First-principles data

crystal & space group & method & result \\
\hline
Nb$_5$PbSe$_8$ & #12 & r2SCAN & formation enthalpy -0.9 eV atom⁻¹ \\
CuAgO$_2$ & #5 & r2SCAN+U & electric field gradient V$_{zz}$ at Ag 10.2 ×10²¹ V/m²; EFG asymmetry (Ag) 0.68; electric field gradient V$_{zz}$ at Cu -5.24 ×10²¹ V/m²; EFG asymmetry (Cu) 0.09; size of the Cu NMR quadrupolar coupling C$_Q$ 27.9 MHz; Cu NQR frequency ν$_{NQR}$ (highest line) 14.0 MHz \\